{"compound": "AuSnBi", "space_group": "P-43m", "method": "TM", "remark": "doubtful", "density of electronic states g(E) within roughly 0.4 eV on either side of the Fermi level [states/eV per atom]": 0.499}
{"compound": "Co6PtGe4", "space_group": "P3m1", "system": "-1.5% biaxial strain in the (0001) plane", "method": "HSE06", "remark": "doubtful: this method may have relaxed the cell to another structure than the given one", "density of electronic states g(E) within roughly 0.4 eV on either side of the Fermi level [states/eV per atom]": 0.248, "spin polarisation in the vicinity of the Fermi level [%]": -5.45, "highest spin moment of any atom [μ_B]": 1.981, "energy relative to the unstrained structure [meV per atom]": 5.762, "average in-plane normal stress (+ tensile, − compressive) [GPa]": -4.303}
{"compound": "tetragonal W2GeSi3", "space_group": "P4/mmm, No. 123", "method": "SCAN", "density of electronic states g(E) within roughly 0.4 eV on either side of the Fermi level [states/eV per atom]": 0.129}
{"compound": "3R-niobium(IV) selenide", "method": "LDA", "density of electronic states g(E) within roughly 0.4 eV on either side of the Fermi level [states/eV per atom]": 0.743}
{"compound": "orthorhombic Sr5Pd2Sn", "space_group": "Fmmm, No. 69", "system": "Pb_{Sn}, 1 in 4", "method": "HSE06", "density of electronic states g(E) within roughly 0.4 eV on either side of the Fermi level [states/eV per atom]": 0.488}
{"compound": "orthorhombic Ta2NbW2Mo2", "space_group": "Amm2, No. 38", "method": "HSE06", "density of electronic states g(E) within roughly 0.4 eV on either side of the Fermi level [states/eV per atom]": 0.522, "Ta3W2Mo2–Nb3W2Mo2 mixing energy (Fmmm endmembers as reference) [meV per atom]": -0.148}
{"compound": "orthorhombic ScHfIr2", "space_group": "Immm, No. 71", "method": "HSE12s", "density of electronic states g(E) within roughly 0.4 eV on either side of the Fermi level [states/eV per atom]": 0.289}
{"compound": "trigonal Hf4VS6Se4", "space_group": "P3m1, No. 156", "method": "LDA", "density of electronic states g(E) within roughly 0.4 eV on either side of the Fermi level [states/eV per atom]": 0.248, "spin polarisation in the vicinity of the Fermi level [%]": 60.95, "highest spin moment of any atom [μ_B]": 1.153}
{"compound": "Cu6Zn5Al", "space_group": "C2/m", "system": "Pd substituting for Cu (next to 1 Al and 7 Zn), 1 in 18", "method": "r²SCAN", "density of electronic states g(E) within roughly 0.4 eV on either side of the Fermi level [states/eV per atom]": 0.226}
{"compound": "monoclinic Hf4NbC5", "space_group": "C2/m, No. 12", "method": "OFR2", "density of electronic states g(E) within roughly 0.4 eV on either side of the Fermi level [states/eV per atom]": 0.210}
{"compound": "trigonal ZrCuSn", "space_group": "P31m, No. 157", "system": "neutral Cu_{Zr}, 27-atom cell", "method": "r²SCAN", "density of electronic states g(E) within roughly 0.4 eV on either side of the Fermi level [states/eV per atom]": 0.408}
{"compound": "tetragonal Ti2NbMn3", "space_group": "P4/mmm, No. 123", "method": "MVS", "remark": "doubtful", "density of electronic states g(E) within roughly 0.4 eV on either side of the Fermi level [states/eV per atom]": 1.024, "spin polarisation in the vicinity of the Fermi level [%]": -29.90, "highest spin moment of any atom [μ_B]": 3.002}
{"compound": "orthorhombic SrCaNb2B8", "space_group": "Immm, No. 71", "method": "HSE06", "density of electronic states g(E) within roughly 0.4 eV on either side of the Fermi level [states/eV per atom]": 0.240}
{"compound": "MgFeSn", "space_group": "P4/nmm", "system": "spins up-up-down-down", "method": "BLYP", "density of electronic states g(E) within roughly 0.4 eV on either side of the Fermi level [states/eV per atom]": 0.824, "highest spin moment of any atom [μ_B]": 2.503}
{"compound": "tetragonal Pd2AgCu3", "space_group": "I4/mmm, No. 139", "system": "I4/mmm order with 67% unlike pairs", "method": "r2SCAN+SOC", "density of electronic states g(E) within roughly 0.4 eV on either side of the Fermi level [states/eV per atom]": 0.266}
{"compound": "orthorhombic MgAu3", "space_group": "Pmmn, No. 59", "method": "HSE06", "density of electronic states g(E) within roughly 0.4 eV on either side of the Fermi level [states/eV per atom]": 0.233}
{"compound": "trigonal CaRuCoO6", "space_group": "P-31m, No. 162", "system": "on the lattice of SrRuCoO6", "method": "BEEF-vdW", "density of electronic states g(E) within roughly 0.4 eV on either side of the Fermi level [states/eV per atom]": 0.596, "spin polarisation in the vicinity of the Fermi level [%]": -37.49, "highest spin moment of any atom [μ_B]": 1.053}
{"compound": "CdPbGeO4", "space_group": "Pmc21", "system": "-0.8% biaxial strain in the (100) plane", "method": "LDA", "density of electronic states g(E) within roughly 0.4 eV on either side of the Fermi level [states/eV per atom]": 0.133}
{"compound": "orthorhombic CdAuGa", "space_group": "Pnma, No. 62", "method": "GGA-PBEsol", "density of electronic states g(E) within roughly 0.4 eV on either side of the Fermi level [states/eV per atom]": 0.298}
{"compound": "monoclinic Ba2CaYTe4", "space_group": "P2/m, No. 10", "system": "Zr_{Y}, 1 in 4", "method": "GGA-PBEsol", "density of electronic states g(E) within roughly 0.4 eV on either side of the Fermi level [states/eV per atom]": 0.342}
{"compound": "tetragonal PdCuZn2", "space_group": "P4/mmm, No. 123", "system": "Pt_{Pd}, 1 in 8", "method": "HSE03", "density of electronic states g(E) within roughly 0.4 eV on either side of the Fermi level [states/eV per atom]": 0.289}
{"compound": "trigonal NbWSi2C4", "space_group": "P3m1, No. 156", "system": "N_{C} (next to 1 Si and 3 W), 1 in 16", "method": "HSEsol", "remark": "doubtful: the cell isn't fully relaxed", "density of electronic states g(E) within roughly 0.4 eV on either side of the Fermi level [states/eV per atom]": 0.189}
{"compound": "HfTi5N5", "space_group": "C2/m", "system": "Zr substituting for Hf, 1 in 4", "method": "GGA-PBEsol", "density of electronic states g(E) within roughly 0.4 eV on either side of the Fermi level [states/eV per atom]": 0.469}
{"compound": "tetragonal Hf3NbCN2", "space_group": "I4mm, No. 107", "system": "O_{C}, 1 in 5", "method": "GGA-PBEsol", "density of electronic states g(E) within roughly 0.4 eV on either side of the Fermi level [states/eV per atom]": 0.424}
{"compound": "tetragonal FeRhNi6", "space_group": "P4/mmm, No. 123", "system": "neutral V_{Fe}, 32-atom cell", "method": "r²SCAN", "density of electronic states g(E) within roughly 0.4 eV on either side of the Fermi level [states/eV per atom]": 0.974, "spin polarisation in the vicinity of the Fermi level [%]": -68.44, "net spin magnetization integrated over the cell [μ_B]": 32.11, "highest spin moment of any atom [μ_B]": 3.219}
{"compound": "monoclinic Mn3FeAu2C2", "space_group": "Pm, No. 6", "method": "r²SCAN", "density of electronic states g(E) within roughly 0.4 eV on either side of the Fermi level [states/eV per atom]": 0.394, "spin polarisation in the vicinity of the Fermi level [%]": -45.83, "highest Gamma-point phonon wavenumber of the calculated cell [cm^-1]": 635.3, "highest spin moment of any atom [μ_B]": 2.859, "Mn2AuC–Fe2AuC mixing energy (R-3m endmembers as reference) [meV per atom]": -3.240}
{"compound": "tetragonal Pd2CuAl4", "space_group": "P4/mmm, No. 123", "system": "Ga_{Al}, 1 in 16", "method": "r²SCAN", "density of electronic states g(E) within roughly 0.4 eV on either side of the Fermi level [states/eV per atom]": 0.285}
{"compound": "rhombohedral Sr2IrZn", "space_group": "R3m, No. 160", "system": "La_{Sr} (site 1 of 2), 1 in 14", "method": "HISS", "density of electronic states g(E) within roughly 0.4 eV on either side of the Fermi level [states/eV per atom]": 0.502}
{"compound": "ZrAlB4", "space_group": "Pmma", "system": "2 + 2 superlattice", "method": "HSE06", "density of electronic states g(E) within roughly 0.4 eV on either side of the Fermi level [states/eV per atom]": 0.131, "G_Hill [GPa]": 163.9, "Young's modulus (Voigt–Reuss–Hill average) [GPa]": 396.8, "ν_H": 0.210, "polycrystalline longitudinal sound velocity [km/s]": 9.657, "transverse elastic wave velocity in the polycrystal [km/s]": 5.850}
{"compound": "hexagonal IrCo6Ni", "space_group": "P-6m2, No. 187", "system": "neutral Ir_{Co} (site 2 of 2), 24-atom cell", "method": "GGA-PBEsol", "density of electronic states g(E) within roughly 0.4 eV on either side of the Fermi level [states/eV per atom]": 1.100, "spin polarisation in the vicinity of the Fermi level [%]": -20.24, "net spin magnetization integrated over the cell [μ_B]": 29.49, "highest spin moment of any atom [μ_B]": 1.681}
{"compound": "tetragonal Mg2TaPd9", "space_group": "P4/mmm, No. 123", "system": "neutral V_{Pd} (site 3 of 4), 24-atom cell", "method": "r2SCAN+SOC", "density of electronic states g(E) within roughly 0.4 eV on either side of the Fermi level [states/eV per atom]": 0.603}
{"compound": "orthorhombic Hf5Co2Pt", "space_group": "Fmmm, No. 69", "system": "Au_{Pt}, 1 in 4", "method": "HSE06", "remark": "doubtful: it relaxed to a cell whose proportions differ from the given one's by over 8%", "density of electronic states g(E) within roughly 0.4 eV on either side of the Fermi level [states/eV per atom]": 0.714}